Computed values

K4GeO4 (P21/c) was studied in r²SCAN, where its r2SCAN band gap without spin-orbit coupling equals 3.51 eV.
Within r2SCAN+rVV10, Y4CoAt5 (C2/m, no. 12) is found to have a Co-projected spin moment magnitude from a calculation with spin-orbit coupling of 0.87 μ_B.
A neutral molybdenum antisite on the tantalum site in TiTaMo2 (P4/mmm, no. 123) (32-atom cell, chemical potentials of the pure elements) was studied in GGA-PBEsol, where its E_form equals -0.04 eV.
Within r²SCAN, MnP-type ZrTe (Pnma, no. 62) is found to have an average linear thermal expansion coefficient at 100 K of 7.3 ppm/°C, an average linear thermal expansion coefficient at 200 K of 9.4 ppm/°C, an average linear thermal expansion coefficient at 300 K of 10.0 ppm/°C, an average linear thermal expansion coefficient at 400 K of 10.2 ppm/°C, an average linear thermal expansion coefficient at 500 K of 10.3 ppm/°C and an average linear thermal expansion coefficient at 700 K of 10.5 ppm/°C.
Within HSE, the (010) surface plane of orthorhombic PbZrO3 (top layer half a layer of O, then O, from the bulk band edges) is found to have a surface ionisation energy of 6.27 eV.
Pb15MgO16 (Cm) was studied in HSE06+D3, where its theoretical Eg equals 3.00 eV.
CsScS2O8 (P-3m1) was studied in r²SCAN, where its theoretical Eg equals 4.78 eV.
Within r2SCAN+U, HgCr2(P2O7)2 (P-1, no. 2) is found to have an electron effective mass along a direction 4° from [110] of 0.84 m₀, an electron effective mass along a direction 18° from [1−1−1] of 2.0 m₀ and an electron effective mass along a direction 9° from [101] of 2.9 m₀.
SrMg2O3 (Immm, no. 71) was studied in HSE, where its theoretical Eg equals 4.98 eV.
Sc6Ni5Ge (Immm, no. 71) was studied in r²SCAN, where its worst-axis ρ0λ equals 12.3 ×10⁻¹⁶ Ω m².
Within PET-OMat-S (machine-learned potential), In4Ga2P3As3 (P3m1, no. 156) (under 4 GPa) is found to have a V/N of 24.5 Å³/atom.
The hydrogen interstitial in Cu2InAlSe4 (I-42m, no. 121) was studied in r2SCAN with HSE06 band edges, where its (1+/1-) CTL above the VBM equals 0.87 eV and its (1+/1-) CTL below the CBM equals 0.31 eV.
Within WC, Mn2Pd12BiSb (I4/mmm, no. 139) (ferromagnetic) is found to have a DOS near EF (about ±0.4 eV) of 0.686 states/eV per atom, a spin polarization near the Fermi level of 9.63 % and a max. atomic spin moment ms of 3.984 μ_B.
ordered Sn0.25Ge0.75Te (Pmn2_1, no. 31) was studied in r2SCAN+rVV10 shifted to the HSE06 gap, where its theoretical excess of the optical onset over the energy gap equals 0.05 eV, its direct optical absorption onset E_onset at 10 μm⁻¹ equals 1.01 eV, its direct contribution to the absorption coefficient at 589 nm equals 110 per μm and its ideal solar cell efficiency for a 0.5 μm thick absorber with direct absorption only equals 23.8 %.
V3WSi2C6 (P3m1, no. 156) was studied in HSE (remark: doubtful: it includes the strain energy of another functional's geometry), where its E_form equals 0.14 eV atom⁻¹.
Within r2SCAN+rVV10, C14H13NO7 (P2_1, no. 4) is found to have an E_hull of 348 meV per atom, an E_coh of 4.95 eV atom⁻¹ and a density of 1.56 g/cm³.
AuIn2Ga2 (P4/mbm, no. 127) was studied in r²SCAN, where its imaginary part of the interband dielectric function at 3 eV equals 8.9 and its imaginary part of the interband dielectric function at 5 eV equals 2.9.
Within HSE, GePN3 (P21) is found to have a theoretical direct band gap of 5.52 eV and a theoretical fundamental gap including spin–orbit effects of 5.48 eV.
BaAuScSe2S (Cmcm, no. 63) was studied in r2SCAN with spin–orbit coupling, where its VB spin splitting equals 0.00 meV, its VB spin-splitting coefficient α equals 0.00 eV Å, its conduction-band spin splitting equals 0.00 meV and its conduction-band spin-splitting constant α equals 0.00 eV Å.
Within HSE06+BSE, Mg3ZnGe2O8 (P-3m1, no. 164) (at the lattice parameters of Mg3ZnSi2O8) is found to have a binding energy of the lowest Q = 0 exciton of 0.629 eV and a refractive index at 589 nm including excitonic effects of 1.805.
Within r2SCAN+rVV10, I4/mmm Ba2ZnN2(001) on Fm-3m CaSe(100) is found to have a work of separation of 1.07 J m⁻², a shortest interfacial contact distance of 2.58 Å and a dipole potential step across the interface of -3.32 eV.
HgSiCl6 (R-3, no. 148) was studied in DD-r2SCANH, where its theoretical lowest direct band-gap energy E_dir equals 3.614 eV.
Interstitial O in Na2UO2(P2O7) (Pna21) was studied in r2SCAN with HSE06 band edges, where its no-phonon line energy for hole trapping by the defect in charge state -2 equals 2.85 eV, its Franck–Condon relaxation energy on hole trapping by the -2 charge state equals 0.89 eV, its ⟨ħω⟩ (h⁺ capture, initial q = -2) equals 76 meV, its lower bound on the HR factor for hole capture at charge -2 equals 11.7, its classical activation energy for non-radiative capture of a hole by the defect with charge -2 equals 1.09 eV and its emission peak energy for radiative hole capture in charge state -2 equals 1.96 eV.
PbAcO2F (P2_1/m, no. 11) was studied in r²SCAN, where its energy offset between the first and second valence bands equals 1.00 eV.